Task: estimate the r2SCAN+rVV10 result for K3Cu5Se5 [Cmcm].
Answer: D_calc 3.95 g/cm3, energy above the convex hull of competing phases 124 meV per atom, atomization energy per atom 3.41 eV/atom and density of states at the Fermi energy 0.24 per eV per atom

Q: What does r2SCAN+rVV10 give for CsCu7 [C2/m]?
A: The total magnetic moment per atom is 0.0 μB/atom.